1. NaBaB6Se in C2221: r2SCAN meta-GGA volume of the conventional unit cell 1067 Å³, number of atoms in the cell 72